Crystal, Space group, System, Theory, Remark, Result
Mn2Ga2Sn, C2/m, 119Sn Mössbauer spectrum, DFT-r2SCAN, -, chemical isomer shift of tin relative to SnO2 or CaSnO3 1.84 mm/s; quadrupole splitting (QS) at the Sn site -1.82 mm/s; V_zz at the Sn nucleus 21.8 ×10²¹ V/m²; Sn quadrupolar asymmetry parameter η_Q 0.19
Ta3Rh4Pd, Pmma, -, DFT-r2SCAN, -, (ρλ)_max (worst transport axis) 23.4 ×10⁻¹⁶ Ω m²
Si0.09375Ge0.90625/Si0.46875Ge0.53125 on Si0.375Ge0.625(001), -, -, HSE06 + spin-orbit coupling, -, conduction band offset E_c(Si0.46875Ge0.53125) − E_c(Si0.09375Ge0.90625) -0.245 eV; valence band offset E_v(Si0.09375Ge0.90625) − E_v(Si0.46875Ge0.53125) 0.358 eV; calculated E_g(Si0.09375Ge0.90625) 0.802 eV; calculated E_g(Si0.46875Ge0.53125) 0.914 eV
Mo2Si3Ta2W, "C2/c, monoclinic", "substitutional Hf impurity at the Ta site, 1 in 8", DFT-r2SCAN, -, energy of substitution -0.2 eV
Ag2SeTe2, "C2/m, monoclinic", -, DFT-PBEsol, -, θ_D^el 108.2 K
C3Ca2HgN6, "C2/m, monoclinic", -, mTASK, -, calculated minimum direct band gap 2.429 eV
FeO3Rh, "P63/mmc, hexagonal", -, r²SCAN+U, -, theoretical density 6.43 g cm⁻³; energy above the convex hull of competing phases 15 meV per atom
F6PdRu, "R-3, rhombohedral", -, r²SCAN shifted to the HSE06 gap, -, calculated absorption onset relative to the band gap 0.06 eV; direct absorption onset at α = 10 μm⁻¹ 2.82 eV; coefficient of direct absorption for 589 nm light 0.00 per μm; theoretical maximum power conversion efficiency of a 0.5 μm thick solar cell from direct absorption 14.3 %
La3Cu4P4, Immm, "neutral O interstitial, 33-atom cell, from the pure elements", DFT-PBEsol, -, defect formation energy -3.8 eV
CaAg2F6, P-1, "(1-10) surface, ending in F over F, F and CaAg2, from the bulk band edges", r²SCAN+rVV10, -, VBM depth below vacuum 7.8 eV
CoNi, P4/nmm, -, DFT-r2SCAN, -, 400–700 nm absorption cross section per volume of a sphere in water in the small-particle limit 13 μm²/μm³; 700–1350 nm absorption cross section per volume of a sphere in water in the small-particle limit 3.3 μm²/μm³
ordered Mg0.8Zn0.2S0.4Se0.2Te0.4, "Cm, monoclinic", -, DFT-r2SCAN, -, highest Gamma-point phonon wavenumber of the calculated cell 355.6 cm-1; mixing enthalpy with respect to Cm Zn5S2SeTe2 and Cm Mg5S2SeTe2 25.90 meV per atom
RbLiCrO4, P63, -, DFT-r2SCAN, signs depend on the cell's orientation, piezoelectric strain constant d14 -1.1 pC/N; piezoelectric strain constant d15 4.2 pC/N; piezoelectric strain constant d31 4.4 pC/N; piezoelectric strain constant d33 -6.3 pC/N
Rb2Na2GeS4, C2/c, -, r²SCAN+rVV10, -, electron effective mass for density of states calculations 0.41 mₑ; effective DOS N_c (T = 300 K) 6.5e+18 per cm³; E_CB2 − E_CB1 0.73 eV; valence-band hole effective mass 2.7 mₑ; valence band DOS mass 2.6 mₑ; effective density of states at the valence band edge at 300 K 1e+20 per cm³
ordered Hf0.25Zr0.75Ru, "Pmmm, orthorhombic", -, DFT-r2SCAN, -, average interband contribution to Im(ε) in the 800–2500 nm range 29
LaPRh2, "Cmcm, orthorhombic", -, DFT-r2SCAN, -, theoretical density 8.52 g cm⁻³; energy above the convex hull of competing phases -16 meV per atom; E_coh 5.71 eV/atom; electronic density of states at the Fermi level N(E_F) 0.46 per eV per atom
BErH6, "P-1, triclinic", -, HSE06+D3, -, atomic volume 8 Å^3/atom
NiP2Ti, "Pnma, orthorhombic", -, DFT-r2SCAN, -, L* 75; a* (CIELAB colour) -1; colour coordinate b* 4; metric chroma C*_ab 4
gallium telluride, "R-3m, rhombohedral", hole-type charge carriers, HSE06 + spin-orbit coupling, -, maximum power factor divided by relaxation time at 300 K 2.8 ×10¹⁰ W/(m K² s); maximum power factor divided by relaxation time at 600 K 7.9 ×10¹⁰ W/(m K² s); maximum power factor divided by relaxation time at 900 K 14 ×10¹⁰ W/(m K² s)
CrF5Zn, "C2/c, monoclinic", -, r²SCAN+U, elastically unstable, elastic modulus c46 10.8 GPa
CaCr2S4, "Pnma, orthorhombic", -, DFT-r2SCAN, -, formation energy from the elements -1.5 eV/atom
"silicon (111)–nickel disilicide interface, with interfacial Ir", -, -, r²SCAN with HSE06 band edges, this method failed its lab check, n-type barrier height 0.70 eV; p-type barrier height 0.42 eV
Co4NbRh, "F-43m, cubic", -, DFT-r2SCAN, -, fractional change in magnetic moment per fractional change in volume 0.91; bulk modulus (K) 221 GPa
Rh3TaZr2, "Immm, orthorhombic", -, DFT-r2SCAN, -, elastic modulus c44 106 GPa; elastic modulus c55 45.1 GPa; elastic modulus c66 81.3 GPa